Calculated properties

Within DFT (LDA), Y3ScNi4Bi4 (P-43m) (remark: doubtful: it includes the strain energy of another functional's geometry) is found to have an excess enthalpy over a mechanical mixture of F-43m YNiBi and F-43m ScNiBi of 10.68 meV atom⁻¹.